First-principles data

Crystal	Symmetry	Theory	Result
Hf3N2	R-3c, #167	MACE-MPA-0 (machine-learned potential)	unit cell volume (hexagonal axes) 418.6 Å³; number of formula units Z 6; volume per atom 13.95 Å³
InBAs2	P-4m2, #115	DFT-PBE	unit cell volume (4 atoms) 83.48 Å³; volume per atom 20.87 Å³